Crystal & Space group & Case & Functional & Result \\
\hline
LiCmF₄ & I4₁/a & - & DFT (r2SCAN) & energy above the convex hull 18 meV atom⁻¹; energy of cohesion 5.36 eV/atom; density 7.03 g/cm^3; net magnetic moment 0.00 μB per formula unit; E_form (SOC) -3.867 eV/atom \\
LaRhPtSn2 & P4/nmm & - & DFT (r2SCAN) & Bader volume averaged over La sites 22.6 Å3; Bader volume averaged over Rh sites 21.8 Å3; Bader volume averaged over Pt sites 26.4 Å3; Bader volume averaged over Sn sites 20.1 Å3 \\
Hf₇ZrO₁₆ & P1̄ & substitutional niobium impurity at the zirconium site (NbZr) & r2SCAN with HSE06 band edges & full width at half maximum of the emission band at 300 K for hole capture at charge 0 0.60 eV \\
YBiTe₃ & R3m & - & r2SCAN+rVV10 & average phonon frequency of the Y atoms 132 cm-1; average phonon frequency of the Bi atoms 72 cm-1; average phonon frequency of the Te atoms 95 cm-1 \\
C₄H₁₆I₄N₂O₂Pb & P2₁/c & - & DFT (r2SCAN) & electronic band gap at the r2SCAN level without SOC 2.30 eV \\
HfO₂ & Pca2₁ & strontium–vacancy complex (SrHf–VO) & PBE0 & acceptor ionization energy (0/-) 4.68 eV; (-/2-) thermodynamic transition level above the valence band edge 5.29 eV; (2-/4-) thermodynamic transition level above the valence band edge 5.98 eV \\
RbK2Au3Sb2 & R-3m & - & hybrid DFT (HSE06) & calculated direct gap Eg^dir 1.48 eV; calculated band gap including spin-orbit coupling 1.16 eV; calculated smallest same-k valence-to-conduction gap with SOC 1.16 eV \\
ZrNi₆In & P4/mmm & - & DFT (r2SCAN) & resistivity–mean free path product along the worst axis 22.8 ×10⁻¹⁶ Ω m²; charge-current spin polarization Pj 8 % \\
Ag₂AsPSe₄ & P1 & - & r2SCAN+rVV10 & C11 35.0 GPa; C12 24.0 GPa; C13 17.2 GPa; C22 30.8 GPa; C23 16.3 GPa; C33 45.1 GPa \\
Ba2PrRuO6 & Fm-3m & - & DFT (r2SCAN) & me* 0.82 m0 \\
Ba₂MgF₆ & P3̄m1 & - & DFT (PBEsol) & cell volume per atom 14 Å^3/atom \\
FeCoPd₆ & P4/mmm & under biaxial strain of -2.25% in the (001) plane & hybrid DFT (HSE06) & total magnetic moment per atom 1.0 μB per atom \\
In₃AlAs₄ & P4̄3m & substitutional chromium impurity at the indium site (CrIn) & r2SCAN+rVV10 with HSE06 band edges & zero-phonon line (ZPL) for electron capture at q = +1 0.73 eV; relaxation energy for electron capture in charge state +1 0.20 eV; average phonon energy for electron capture in charge state +1 23 meV; Huang–Rhys factor (lower bound) for electron capture in the +1 charge state 8.8; classical electron capture barrier for charge state +1 0.34 eV; PL peak position for radiative electron capture by the +1 charge state 0.52 eV \\
Cu₃Ta₄O₁₂ & C2/m & - & DFT (r2SCAN) & cell volume per atom 14 Å^3/atom \\
HfS2 on MoSi2N4 & - & - & HSE06 with r2SCAN's spin-orbit shift & calculated band gap of MoSi₂N₄ 2.396 eV; calculated band gap of HfS₂ 2.007 eV \\
Sc₆Si₂Te₃Se & C2/m & - & DFT (r2SCAN) & σ_abs/V for a small spherical nanoparticle in water at λ = 400–700 nm 15 μm²/μm³; σ_abs/V for a small spherical nanoparticle in water at λ = 700–1350 nm 6.1 μm²/μm³ \\